Simulation summary

* Ta10Ga6B [No. 162]: DFT (r2SCAN) ΔEf -0.4 eV atom⁻¹
* Ca2MgBiN [No. 123], at 600 K: DFT (r2SCAN) (remark: metallic, and in good metals electrons carry most of the heat; the lattice part leaves out scattering by electrons, so may be too high) lattice contribution to the thermal conductivity along a within one grain of size 100 nm 1.9 W m⁻¹ K⁻¹, κL along b in a single 100 nm grain 1.9 W m⁻¹ K⁻¹, phonon thermal conductivity in the c direction inside one 100 nm grain 2.3 W m⁻¹ K⁻¹
* Li7TaO6 [No. 146]: DFT (r2SCAN) D_calc 4.229 g/cm^3, avg. NN distance rNN 1.911 angstrom, lattice parameter a 5.512 angstrom, c-axis lattice parameter 14.57 angstrom, mean bond length between the Ta site and its 6 nearest neighbours 2.009 angstrom
* amorphous Zr46Hf37Al17 oxide: r²SCAN+rVV10 (remark: a learned potential made the glass) material density 6.725 g/cm^3, elastic modulus 146.352 GPa, mean number of nearest neighbours around a cation 6.191, average distance between bonded atoms 2.081 angstrom, ΔE_form -3.618 eV atom⁻¹
* AgCd2GaSe2S2 [No. 8]: AMSET without the carriers' screening of phonons (r²SCAN's bands fitted to HSE06's, with spin-orbit coupling) n-type carrier mobility at 600 K computed with AMSET 80 cm2/V·s, n-type PF_max at 600 K calculated with AMSET 3.8 μW/(cm K²), S (AMSET, ne = 10¹⁹ cm⁻³, T = 600 K) -186 μV/K, peak dimensionless figure of merit for electron carriers at 600 K with an assumed phonon thermal conductivity κph 0.19, μe (AMSET, 600 K, second-best axis) 76 cm2/V·s, intrinsic electron–polar-phonon scattering rate at 600 K 103.0 per ps
* RbAgSbCl6 [No. 149]: r²SCAN+rVV10 ΔEf -1.2 eV atom⁻¹
* Bi2ZnZrO6 [No. 146]: r²SCAN shifted to the HSE06 gap+SOC refractive index n (λ → ∞) 2.34, electronic dielectric constant 5.46, index of refraction n for 589 nm light 2.44, Δn (long-wavelength limit) 0.080, 589 nm birefringence 0.102, Abbe value 17
* Zr2Pd3Pt4 [No. 12]: DFT (r2SCAN) ⟨q_Bader⟩(Zr) 1.90 e, ⟨q_Bader⟩(Pd) -0.33 e, ⟨q_Bader⟩(Pt) -0.70 e
* La3Ru2Ge4 [No. 12]: DFT (r2SCAN) interband part of Im ε(ω) at a photon energy of 0.5 eV 50, interband part of Im ε(ω) at a photon energy of 0.75 eV 40, interband part of Im ε(ω) at a photon energy of 1 eV 31, interband part of Im ε(ω) at a photon energy of 1.25 eV 22, interband part of Im ε(ω) at a photon energy of 1.5 eV 21, interband part of Im ε(ω) at a photon energy of 2 eV 15
* copper gallium telluride [No. 160], at 300 K: r²SCAN+rVV10 3rd-order/2nd-order force ratio in percent for thermal displacements with classical statistics 23, percentage share of four-phonon interactions in the scattering of heat-conducting phonons 15, percentage contribution of tunneling to thermal conductivity 1
* LaAs2P3 [No. 11], N dopant on a P site (N_P), site 2e at 0.28 0.25 0.93, in the growth that favours it most: r²SCAN with HSE06 band edges defect formation energy E^f for a mid-gap Fermi level 1.38 eV
* WAl6 [No. 63]: DFT (r2SCAN) intraband plasma frequency 3.28 eV, root-mean-square Fermi velocity 4.37 ×10⁵ m/s, figure of merit ρ0λ 22.2 ×10⁻¹⁶ Ω m², smallest intraband plasma frequency 3.11 eV, plasma frequency along the direction where it is highest 3.60 eV, product of resistivity and electron mean free path along the most favourable axis 17.6 ×10⁻¹⁶ Ω m²
* LaYCo2Si4 [No. 6]: DFT (r2SCAN) magnetisation μ0M 0.11 T, degree of spin polarisation at the Fermi energy 28 %
* P-3m1 MgO2H2(0001) on P63/mmc CuAlO2(10-10): r²SCAN+rVV10 ideal work of separation (W_sep) 0.305 J/m2, smallest cross-interface atomic separation 1.98 angstrom, interface dipole barrier -0.262 eV
* KSn2MoF8 [P-1]: r²SCAN+U molybdenum 4d occupation number per atom 3.8, centre of gravity of the occupied Mo 4d states with respect to the top of the valence band -2.65 eV, fluorine 2p occupation number per atom 5.6, centre of gravity of the occupied F 2p states with respect to the top of the valence band -4.49 eV
* MgVRhIr [No. 216]: DFT (r2SCAN) reflectivity for light of wavelength 450 nm 56 %, reflectivity for light of wavelength 550 nm 54 %, reflectivity for light of wavelength 633 nm 55 %, reflectivity for light of wavelength 650 nm 56 %